DFT results

r2SCAN+U predicts that PbGa₂UI₈ (P2/m, No. 10) has a distance to the convex hull of 120 meV/atom and a calculated density of 5.01 g/cm3. r2SCAN+U predicts that γ-NaFeO₂ has a distance to the convex hull of 10 meV/atom and a calculated density of 3.31 g/cm3. As measured, NaFeO2 (phase not stated) has a density of 4.05 g/cm³. r²SCAN predicts that Ac(HSO₄)₃ (P6₃, No. 173) has a distance to the convex hull of 0.0 meV/atom, an energy of cohesion of 4.56 eV/atom, a calculated density of 3.55 g/cm3 and an E_form (SOC) of -1.740 eV/atom. r²SCAN predicts that Li4(BH4)(NH2)3 (I213) has a distance to the convex hull of 5 meV/atom, an energy of cohesion of 3.30 eV/atom and a calculated density of 1.05 g/cm3. r2SCAN+rVV10 gives YSbBr₆ (C2, No. 5) a distance to the convex hull of 9 meV/atom, an energy of cohesion of 3.39 eV/atom, a calculated density of 4.20 g/cm3 and an E_form (SOC) of -1.380 eV/atom. r²SCAN predicts that TlNpMoO6 (P-31c) has a distance to the convex hull of 129 meV/atom, an energy of cohesion of 5.52 eV/atom, a calculated density of 6.68 g/cm3 and an E_form (SOC) of -2.283 eV/atom. r²SCAN predicts that Cs₂TiTa₆O₁₈ (P-3m1, No. 164) has a distance to the convex hull of 0.0 meV/atom, an energy of cohesion of 6.97 eV/atom, a calculated density of 6.91 g/cm3 and an E_form (SOC) of -3.081 eV/atom. Measurements on it find a density of 6.93 g/cm³ (powder). r2SCAN+rVV10 gives K4TlCl5 (I4/m) a distance to the convex hull of 7 meV/atom, an energy of cohesion of 3.33 eV/atom, a calculated density of 2.91 g/cm3 and an E_form (SOC) of -2.048 eV/atom. r²SCAN gives Hf₃ZrO₈ (P-1, No. 2) a distance to the convex hull of 0.0 meV/atom, an energy of cohesion of 7.75 eV/atom, a calculated density of 9.00 g/cm3 and an E_form (SOC) of -3.783 eV/atom. r2SCAN+U+rVV10 gives NH₄VO(PO₄)·H₂O (P2₁, No. 4) a distance to the convex hull of 19 meV/atom and a calculated density of 2.43 g/cm3. r2SCAN+rVV10 predicts that Sc₂PuCl₆ (C2/m, No. 12) has a distance to the convex hull of 58 meV/atom, an energy of cohesion of 4.48 eV/atom, a calculated density of 4.16 g/cm3 and an E_form (SOC) of -2.240 eV/atom. r2SCAN+U predicts that Rb₂InPuBr₆ (P2₁/c, No. 14) has a distance to the convex hull of 26 meV/atom and a calculated density of 4.29 g/cm3. r2SCAN+rVV10 predicts that RbKTiCl₆ (P312, No. 149) has a distance to the convex hull of 93 meV/atom, an energy of cohesion of 3.69 eV/atom and a calculated density of 2.22 g/cm3. r²SCAN predicts that CaNpTcO6 (P-31c) has a distance to the convex hull of 38 meV/atom, an energy of cohesion of 6.00 eV/atom, a calculated density of 6.28 g/cm3 and an E_form (SOC) of -2.726 eV/atom. r²SCAN predicts that Hg(AsF₆)Cl (C2, No. 5) has a distance to the convex hull of 0.0 meV/atom, an energy of cohesion of 3.04 eV/atom, a calculated density of 4.86 g/cm3 and an E_form (SOC) of -1.932 eV/atom. r2SCAN+U gives Co₂(PO₄)Cl (C2/c, No. 15) a distance to the convex hull of 0.0 meV/atom and a calculated density of 3.94 g/cm3. Experiment gives it a density of 3.92 g/cm³ (single crystal). r2SCAN+U gives Sr₄FeMoO₈ (C2/m, No. 12) a distance to the convex hull of 0.0 meV/atom and a calculated density of 5.37 g/cm3. r2SCAN+U+rVV10 gives Fe₂AuCl₆ (C2, No. 5) a distance to the convex hull of 130 meV/atom, a calculated density of 3.72 g/cm3 and an E_form (SOC) of -0.798 eV/atom. r²SCAN predicts that Rb₅SbO₅ (C2/c, No. 15) has a distance to the convex hull of 0.0 meV/atom, an energy of cohesion of 3.42 eV/atom, a calculated density of 4.49 g/cm3 and an E_form (SOC) of -1.553 eV/atom. r2SCAN+rVV10 predicts that C₆H₆ClN (Pnma, No. 62) has a distance to the convex hull of 252 meV/atom, an energy of cohesion of 4.84 eV/atom and a calculated density of 1.55 g/cm3. r2SCAN+rVV10 gives C₆H₁₆N₂O₇P₂Zn (P-1, No. 2) a distance to the convex hull of 131 meV/atom, an energy of cohesion of 4.36 eV/atom and a calculated density of 2.10 g/cm3. r2SCAN+rVV10 predicts that SnGe₃Se₄ (Pm, No. 6) has a distance to the convex hull of 30 meV/atom, an energy of cohesion of 3.58 eV/atom, a calculated density of 5.53 g/cm3 and an E_form (SOC) of -0.268 eV/atom. r²SCAN gives CuVS2 (P63/mmc) a distance to the convex hull of 134 meV/atom, an energy of cohesion of 4.41 eV/atom and a calculated density of 4.52 g/cm3. r2SCAN+rVV10 predicts that CsScP₂Se₂S₅ (C2, No. 5) has a distance to the convex hull of 6 meV/atom, an energy of cohesion of 3.94 eV/atom and a calculated density of 3.15 g/cm3.